First-principles data

r²SCAN gives Ir2 S2 Y7 [No. 44] a cell volume V of 530.0 Å³ and a number of formula units Z of 2.

SevenNet-0 (machine-learned potential) predicts that Al7PAs6 [R3m] has a cell volume V (hexagonal axes) of 969.7 Å³ and a number of formula units Z of 3.

r²SCAN predicts that Bi1 K2 O6 Pa1 [No. 216] has a cell volume V (320 atoms) of 4963 Å³.

r²SCAN+U gives Co1 O6 Sb2 [No. 136] a cell volume V of 203.6 Å³ and a number of formula units Z of 2.

PBEsol predicts that F2 Ge1 [No. 19] (remark: doubtful) has a cell volume V (Z = 4) of 194.5 Å³.

r²SCAN predicts that Ag2 Al1 Sb1 Se4 [No. 67] has a cell volume V of 707.9 Å³ and a number of atoms in the cell of 32.

r²SCAN+rVV10 gives Ga2 Se1 Si1 [No. 122] a cell volume V of 366.2 Å³ and a number of atoms in the cell of 16.

r²SCAN+D3(BJ) gives Ca1 Cd2 Cs2 S4 [No. 12] a cell volume V (Z = 2) of 514.4 Å³ and a volume per atom of 28.58 Å³.

r²SCAN predicts that Cr1 Nb7 O32 Si8 [No. 121] has a cell volume V of 1007 Å³, a number of formula units Z of 2 and a volume per atom of 10.49 Å³.

r²SCAN gives Ca7 Cu1 O12 Pt2 [No. 5] a cell volume V of 552.2 Å³, a number of atoms in the cell of 44 and a volume per atom of 12.55 Å³.

SCAN gives Ge1 S1 Se1 Sn1 [No. 160] a cell volume V (hexagonal axes) of 292.6 Å³ and a number of atoms in the cell of 12.

PET-OMat-S+D3(BJ) (machine-learned potential) gives In1 N4 Sc3 [No. 139] a cell volume V of 185.7 Å³ and a number of formula units Z of 2.

vdW-DF2 predicts that δ′-LiAl3 [Pm-3m] has a cell volume V of 67.20 Å³, a number of atoms in the cell of 4 and a volume per atom of 16.80 Å³.

PBEsol gives monoclinic AgO a cell volume V of 106.2 Å³, a number of atoms in the cell of 8 and a volume per atom of 13.27 Å³.

PBEsol gives F2 H4 K1 Na5 [No. 8] a cell volume V (24 atoms) of 347.2 Å³.

r²SCAN gives Ba1 Te6 W2 Zn1 [No. 2] a cell volume V (80 atoms) of 2525 Å³.